Sc2MgIr3 [Cmmm, orthorhombic] was studied in r²SCAN, where its real permittivity ε′ at 633 nm equals -8.1 and its absorptive part ε2 of the complex permittivity for 633 nm light equals 16.
RhIn4 [P4/mmm, tetragonal] was studied in r²SCAN, where its real permittivity ε′ at 633 nm equals -8.3 and its absorptive part ε2 of the complex permittivity for 633 nm light equals 15.
Y4ON3 [Pm-3m, cubic] was studied in r²SCAN, where its real permittivity ε′ at 633 nm equals 0.72 and its absorptive part ε2 of the complex permittivity for 633 nm light equals 0.52.
MgGaSi [Pnma, orthorhombic] was studied in r²SCAN, where its real permittivity ε′ at 633 nm equals -8.1 and its absorptive part ε2 of the complex permittivity for 633 nm light equals 28.